Simulation summary

1. ZnCd$_5$O$_6$ in No. 12: r2SCAN shifted to the HSE06 gap calculated excess of the optical onset over the energy gap 1.40 eV, photon energy at which the direct absorption coefficient reaches 10 μm⁻¹ 2.97 eV, direct contribution to the absorption coefficient at 589 nm 0.15 per μm, limiting efficiency of a 0.5-micrometre-thick solar cell based on the direct absorption spectrum 6.0 %
2. HgFeBr₄ in P4̄2c: r2SCAN+U+rVV10 shifted to the HSE06 gap calculated excess of the optical onset over the energy gap 0.61 eV, photon energy at which the direct absorption coefficient reaches 10 μm⁻¹ 3.33 eV, direct contribution to the absorption coefficient at 589 nm 0.00 per μm, limiting efficiency of a 0.5-micrometre-thick solar cell based on the direct absorption spectrum 6.4 %
3. Bi$_3$Ba$_6$Sb in No. 14: r2SCAN shifted to the HSE06 gap with spin–orbit coupling calculated excess of the optical onset over the energy gap 0.25 eV, photon energy at which the direct absorption coefficient reaches 10 μm⁻¹ 1.51 eV, direct contribution to the absorption coefficient at 589 nm 30 per μm, limiting efficiency of a 0.5-micrometre-thick solar cell based on the direct absorption spectrum 22.5 %
4. AsPS3 in Ima2: r2SCAN+rVV10 shifted to the HSE06 gap calculated excess of the optical onset over the energy gap 0.06 eV, photon energy at which the direct absorption coefficient reaches 10 μm⁻¹ 3.14 eV, direct contribution to the absorption coefficient at 589 nm 0.00 per μm, limiting efficiency of a 0.5-micrometre-thick solar cell based on the direct absorption spectrum 12.6 %
5. MnS6F2 in C2/m: r2SCAN+rVV10 shifted to the HSE06 gap calculated excess of the optical onset over the energy gap 0.38 eV, photon energy at which the direct absorption coefficient reaches 10 μm⁻¹ 3.52 eV, direct contribution to the absorption coefficient at 589 nm 0.00 per μm, limiting efficiency of a 0.5-micrometre-thick solar cell based on the direct absorption spectrum 5.6 %
6. MnTe in No. 11: r2SCAN+rVV10 shifted to the HSE06 gap calculated excess of the optical onset over the energy gap 0.56 eV, photon energy at which the direct absorption coefficient reaches 10 μm⁻¹ 2.29 eV, direct contribution to the absorption coefficient at 589 nm 4.5 per μm, limiting efficiency of a 0.5-micrometre-thick solar cell based on the direct absorption spectrum 19.8 %
7. CePO$_4$Cl in No. 12: r2SCAN shifted to the HSE06 gap calculated excess of the optical onset over the energy gap 0.14 eV, photon energy at which the direct absorption coefficient reaches 10 μm⁻¹ 2.55 eV, direct contribution to the absorption coefficient at 589 nm 0.00 per μm, limiting efficiency of a 0.5-micrometre-thick solar cell based on the direct absorption spectrum 14.7 %
8. BiYSe$_3$ in No. 11: r2SCAN+rVV10 shifted to the HSE06 gap calculated excess of the optical onset over the energy gap 0.10 eV, photon energy at which the direct absorption coefficient reaches 10 μm⁻¹ 2.46 eV, direct contribution to the absorption coefficient at 589 nm 1.2 per μm, limiting efficiency of a 0.5-micrometre-thick solar cell based on the direct absorption spectrum 20.5 %
9. VTl$_2$CsSe$_4$ in No. 121: r2SCAN+rVV10 shifted to the HSE06 gap calculated excess of the optical onset over the energy gap 0.02 eV, photon energy at which the direct absorption coefficient reaches 10 μm⁻¹ 2.59 eV, direct contribution to the absorption coefficient at 589 nm 0.00 per μm, limiting efficiency of a 0.5-micrometre-thick solar cell based on the direct absorption spectrum 13.8 %
10. C$_{14}$H$_8$N$_4$S$_6$ in No. 2: r2SCAN+rVV10 shifted to the HSE06 gap calculated excess of the optical onset over the energy gap 0.03 eV, photon energy at which the direct absorption coefficient reaches 10 μm⁻¹ 3.32 eV, direct contribution to the absorption coefficient at 589 nm 0.14 per μm, limiting efficiency of a 0.5-micrometre-thick solar cell based on the direct absorption spectrum 23.0 %
11. Ca6AlN5 in P63/mcm: r2SCAN shifted to the HSE06 gap calculated excess of the optical onset over the energy gap 0.62 eV, photon energy at which the direct absorption coefficient reaches 10 μm⁻¹ 2.97 eV, direct contribution to the absorption coefficient at 589 nm 0.90 per μm, limiting efficiency of a 0.5-micrometre-thick solar cell based on the direct absorption spectrum 13.2 %
12. BiMgSrI in No. 166: r2SCAN+rVV10 shifted to the HSE06 gap calculated excess of the optical onset over the energy gap 0.18 eV, photon energy at which the direct absorption coefficient reaches 10 μm⁻¹ 2.77 eV, direct contribution to the absorption coefficient at 589 nm 2.0 per μm, limiting efficiency of a 0.5-micrometre-thick solar cell based on the direct absorption spectrum 19.7 %
13. As$_2$SeS$_2$ in No. 166: r2SCAN+rVV10 shifted to the HSE06 gap calculated excess of the optical onset over the energy gap 0.15 eV, photon energy at which the direct absorption coefficient reaches 10 μm⁻¹ 1.57 eV, direct contribution to the absorption coefficient at 589 nm 44 per μm, limiting efficiency of a 0.5-micrometre-thick solar cell based on the direct absorption spectrum 28.8 %
14. LiBr7 in P-1: r2SCAN+rVV10 shifted to the HSE06 gap calculated excess of the optical onset over the energy gap 0.19 eV, photon energy at which the direct absorption coefficient reaches 10 μm⁻¹ 2.67 eV, direct contribution to the absorption coefficient at 589 nm 0.00 per μm, limiting efficiency of a 0.5-micrometre-thick solar cell based on the direct absorption spectrum 11.5 %
15. Ba2Cu2GaF12 in P-1: r2SCAN shifted to the HSE06 gap calculated excess of the optical onset over the energy gap 0.08 eV, photon energy at which the direct absorption coefficient reaches 10 μm⁻¹ 0.89 eV, direct contribution to the absorption coefficient at 589 nm 0.35 per μm
16. MnBaPF in No. 129: r2SCAN shifted to the HSE06 gap calculated excess of the optical onset over the energy gap 0.00 eV, photon energy at which the direct absorption coefficient reaches 10 μm⁻¹ 2.54 eV, direct contribution to the absorption coefficient at 589 nm 6.6 per μm, limiting efficiency of a 0.5-micrometre-thick solar cell based on the direct absorption spectrum 24.3 %